Calculated properties

manganese iron palladium antimonide (Mn2FePd3Sb3) (Imm2)
functional: r²SCAN
volume of the unit cell (Z = 2): 355.3 Å³
volume per atom: 19.74 Å³